AsFO₄Zr (#12), at T = 600 K / r²SCAN / median free path of the heat carriers: 7.6 nm / median velocity of the phonons responsible for heat conduction: 3.2 km s⁻¹ / median relaxation time τ of the heat carriers: 2.2 ps
MgTiN2 (Pnma), at 600 K / r²SCAN / lattice thermal conductivity κL in the a direction: 6.7 W/(m·K) / b-axis lattice thermal conductivity: 16 W/(m·K) / lattice thermal conductivity along the c axis: 6.5 W/(m·K)
YNi4Sb2 (P42/mnm) / r²SCAN / volume: 16.1 Å³/atom
CuLiO₄Pt (#74) / r²SCAN / a-axis hole effective mass: 0.84 m_0 / hole eff. mass (c direction): 2.7 m_0 / mh* along b: 5.5 m_0
amorphous Ge16Sn12Se72 / r2SCAN+rVV10 (remark: a learned potential made the glass) / phonon heat capacity Cv(500 K) in the harmonic approximation: 0.296 kJ/(kg K) / phonon heat capacity Cv(600 K) in the harmonic approximation: 0.297 kJ/(kg K)
CH₃LaO₇S (#78) / r2SCAN+rVV10 / convex hull distance ΔE_hull: 29 meV per atom / cohesive energy per atom: 5.06 eV/atom / mass density: 3.50 g/cm^3
Ba₃CrLuS₆ (#167) / r2SCAN+rVV10 / antiferromagnetic ordering temperature: 14 K / TMF: 28 K / Curie-Weiss temperature θCW: -28 K / spin-wave bandwidth: 4.8 meV / highest magnon speed: 4.4 km s⁻¹ / spin-wave velocity along the slowest direction: 1.5 km s⁻¹
(011̄) C₃₀H₂₆Cu₃N₄O₁₀ surface (#2), H (out of CH) termination above H (out of CH₂), half a layer of H, C, C (out of CH) and 2 H, from the bulk band edges / HSE06 / surface electron affinity χ: 3.18 eV
CaMnRh (#129) / r²SCAN / first-neighbor distance r(Mn–Rh): 2.57 Å / first-neighbor distance r(Ca–Rh): 3.06 Å
orthorhombic barium orthosilicate, at T = 300 K / r²SCAN / lattice thermal conductivity κL in the a direction: 1.3 W/(m·K) / b-axis lattice thermal conductivity: 1.1 W/(m·K) / lattice thermal conductivity along the c axis: 0.97 W/(m·K)
HfO₂(110) (Pca2₁) with a cubic Li₂Te(110) overlayer / r2SCAN+rVV10 / separation work: 1.04 J m-2 / shortest nearest-neighbor distance across the interface: 1.82 Å / interface dipole potential step ΔV: 1.23 eV
rhombohedral Bi(0001) with a cubic ScAl₃(111) overlayer / r2SCAN+rVV10 / separation work: 0.81 J m-2 / shortest nearest-neighbor distance across the interface: 2.92 Å / Φ(ScAl₃) − Φ(Bi): 0.21 eV
BCu₂InSe₄ (#82), at T = 300 K / r²SCAN / ω at 50% κph accumulation: 33 cm^-1 / ω at 90% κph accumulation: 67 cm^-1
Zr4Mo2Ga3C3 (C2/c) / r²SCAN / number of electrons in occupied 4p states per Ga atom: 2.2 / Ga 4p-band center vs. EF (occupied states): -2.92 eV / number of electrons in occupied 2p states per C atom: 3.2 / C 2p-band center vs. EF (occupied states): -4.24 eV
type-I clathrate Ba₄Pt₃Si₂₀, neutral Vac_{Ba} / r²SCAN / ΔM_tot per vacancy: 0.00 μ_B
AlCuLa (#189) / r²SCAN / mass density: 5.941 g/cm^3 / mean nearest-neighbour distance: 2.830 Å / unit-cell edge length a: 7.295 Å / unit-cell edge length c: 4.175 Å / mean first-shell distance at the Cu site: 2.900 Å
Rh₂Si (#225) / r²SCAN / interband part of Im ε(ω) at a photon energy of 0.5 eV: 33 / interband part of Im ε(ω) at a photon energy of 0.75 eV: 20 / interband part of Im ε(ω) at a photon energy of 1 eV: 16 / interband part of Im ε(ω) at a photon energy of 1.25 eV: 14 / interband part of Im ε(ω) at a photon energy of 1.5 eV: 11 / interband part of Im ε(ω) at a photon energy of 2 eV: 10
Cu₄LaSr (#47) / r²SCAN / mean Bader basin volume V_Bader of Sr: 19.1 Å^3 / mean Bader basin volume V_Bader of La: 23.6 Å^3 / mean Bader basin volume V_Bader of Cu: 21.3 Å^3
R-3 CaSnO3(0001) on P42/mnm MgF2(101) / r2SCAN+rVV10 / separation work: 0.657 J m-2 / shortest nearest-neighbor distance across the interface: 2.35 Å / interface dipole potential step ΔV: -1.34 eV
ordered Sn₀.₅Ge₀.₅ (#53), +2% strain along the [010] axis, no transverse cell relaxation / HSE06 / calculated energy band gap: 0.00 eV
As₂Sb₃TeY₆ (#12) / r2SCAN+rVV10 / electronic density of states N(EF) with SO coupling: 0.18 per eV per atom
Si₅Sn (#10) / HSE06 / calculated smallest direct gap: 0.606 eV
O₁₅Pd₅Sr₆ (#5), Cl_{O}, 4c site at fractional coordinates (0.14, 0.85, 0.85), chemical potentials from the compound's predicted decomposition products / r2SCAN with HSE06 band edges (remark: further charges may be stable) / E_f(q = +1, EF = E_VBM): 0.27 eV / E_f(q = 0, EF = E_VBM): 1.72 eV
Bi₂Ti₈Zn (#12) / r²SCAN / number of electrons in occupied 3d states per Ti atom: 3.0 / Ti 3d-band center vs. EF (occupied states): -1.18 eV / number of electrons in occupied 3d states per Zn atom: 9.9 / Zn 3d-band center vs. EF (occupied states): -6.85 eV / number of electrons in occupied 6s states per Bi atom: 1.7 / Bi 6s-band center vs. EF (occupied states): -11.74 eV
F₄O₂Rb₂Te, (110) surface slab, ~10 Å slab cut parallel to the {10-10} planes of the hexagonal parent structure / TASK / calculated smallest direct gap: 4.573 eV
BeCdS₂ (#115) / r²SCAN / volume: 19.3 Å³/atom
BiCrO₄ (#109) / r2SCAN+U / formation energy per atom: -1.56 eV/atom
Cu₄P₁₀Sn (#160) / PBEsol / formation energy per atom: -0.15 eV/atom
(130) Hf₃InO surface (#63) / r²SCAN / workfunction: 3.88 eV
PdAuSe4 (C2/m) / r²SCAN / interband part of Im ε(ω) at a photon energy of 3 eV: 7.8 / interband part of Im ε(ω) at a photon energy of 5 eV: 3.1
FeSiSm (#129) / r²SCAN / C11: 152 GPa / C12: 42.5 GPa / C13: 66.9 GPa / C33: 115 GPa / C44: 39.7 GPa / C66: 74.0 GPa
a-Ge₄₇S₃₀Te₂₃ / r2SCAN+rVV10 (remark: a learned potential made the glass) / mean Z*_Ge: 2.18 e / mean Z*_S: -2.22 e / mean Z*_Te: -1.56 e